TiCrGe (P-62m, no. 189); r2SCAN + spin-orbit coupling; orbital magnetic moment of titanium with spins along c -0.008 μ_B
Fe3Co2 (R-3m); r2SCAN + spin-orbit coupling; orbital magnetic moment of cobalt with spins along c 0.063 μ_B; μ_orb of Co (spins ∥ a) 0.064 μ_B
CoNi14In (Amm2); r2SCAN + spin-orbit coupling; orbital magnetic moment of cobalt with spins along c 0.078 μ_B; m_orb(Co) for M ∥ b 0.081 μ_B
NbCoNiRh (Pmmm); r2SCAN + spin-orbit coupling; orbital magnetic moment of niobium with spins along c -0.006 μ_B; orbital magnetic moment of cobalt with spins along c 0.045 μ_B; orbital magnetic moment of rhodium with spins along c 0.009 μ_B; m_orb(Nb) for M ∥ b -0.006 μ_B; m_orb(Co) for M ∥ b 0.044 μ_B
PbVI4 (C2/m, no. 12); r2SCAN + spin-orbit coupling; m_orb(Pb) for M ∥ b -0.003 μ_B; m_orb(V) for M ∥ b 0.011 μ_B
ScTiNb (P4/nmm, no. 129); r2SCAN + spin-orbit coupling; orbital magnetic moment of niobium with spins along c -0.004 μ_B; orbital magnetic moment of niobium with spins along [1 −1 0] -0.003 μ_B
CuCr5S8 (F-43m); r2SCAN + spin-orbit coupling; μ_orb of Cu (spins ∥ a) 0.014 μ_B
NiPd5Cu4 (P4/mmm); r2SCAN + spin-orbit coupling; orbital magnetic moment of nickel with spins along c 0.090 μ_B; μ_orb of Ni (spins ∥ a) 0.080 μ_B
TlCrBr4 (C2/c); r2SCAN + spin-orbit coupling; m_orb(Cr) for M ∥ b 0.009 μ_B
SrFePdAl5 (Imm2); r2SCAN + spin-orbit coupling; μ_orb of Pd (spins ∥ a) 0.002 μ_B; orbital magnetic moment of palladium with spins along c 0.002 μ_B
CrIrAl2 (Fm-3m, no. 225); r2SCAN + spin-orbit coupling; μ_orb of Cr (spins ∥ a) 0.027 μ_B; μ_orb of Al (spins ∥ a) 0.004 μ_B
MnCoPtZn (F-43m, no. 216); r2SCAN + spin-orbit coupling; orbital magnetic moment of cobalt with spins along [1 −1 1] 0.038 μ_B; orbital magnetic moment of platinum with spins along [110] 0.013 μ_B
Mn2PdAu9 (P4/mmm, no. 123); r2SCAN + spin-orbit coupling; orbital magnetic moment of palladium with spins along c 0.010 μ_B; μ_orb of Pd (spins ∥ a) 0.012 μ_B
SrCaVF6 (P-31c); r2SCAN + spin-orbit coupling; orbital magnetic moment of vanadium with spins along c -0.026 μ_B; orbital magnetic moment of vanadium with spins along [1 −1 0] -0.025 μ_B
Co2MnIn (P4/mmm, no. 123); r2SCAN + spin-orbit coupling; orbital magnetic moment of cobalt with spins along c 0.045 μ_B; μ_orb of Co (spins ∥ a) 0.058 μ_B
MnNi2Ir (P4/mmm, no. 123); r2SCAN + spin-orbit coupling; orbital magnetic moment of manganese with spins along c 0.091 μ_B; orbital magnetic moment of nickel with spins along c 0.040 μ_B; orbital magnetic moment of iridium with spins along c -0.064 μ_B; μ_orb of Mn (spins ∥ a) 0.045 μ_B; μ_orb of Ni (spins ∥ a) 0.038 μ_B; μ_orb of Ir (spins ∥ a) -0.055 μ_B
CoFeS4 (P21/c); r2SCAN + spin-orbit coupling; m_orb(Fe) for M ∥ b 0.006 μ_B
MnRhP (Pnma, no. 62); r2SCAN + spin-orbit coupling; m_orb(Rh) for M ∥ b 0.010 μ_B; m_orb(P) for M ∥ b 0.001 μ_B; μ_orb of P (spins ∥ a) 0.002 μ_B
MnRhCu2 (P4/mmm, no. 123); r2SCAN + spin-orbit coupling; orbital magnetic moment of rhodium with spins along c -0.015 μ_B